compound & space group & method & remark & result \\
\hline
monoclinic aluminium selenide (Al$_{2}$Se$_{3}$) & #8 & DFT-PBEsol & doubtful: it relaxed to a cell whose proportions differ from the given one's by over 8% & cell volume V (10 atoms) 245.5 Å³ \\
tetragonal Fe$_{3}$CoPtNi & #99 & PET-OMat-S (machine-learned potential) & - & cell volume V (6 atoms) 73.81 Å³ \\
wurtzite gallium(III) phosphide & - & DFT-PBEsol & - & cell volume V 80.40 Å³; number of atoms in the cell 4; volume per atom 20.10 Å³ \\
CeRuB4 & Cmmm, #65 & DFT-r2SCAN & - & cell volume V (Z = 4) 252.2 Å³; volume per atom 10.51 Å³ \\